First-principles data

r²SCAN predicts that Sr3Pd7Ga2 [R-3m] has a CIELAB lightness of 80, an a* value of -2, a CIELAB b* of 6 and a chroma C* of 6.

HSE predicts that CaSiAs2 [I-42d, tetragonal] has a total magnetic moment per atom of 0.00 μB/atom.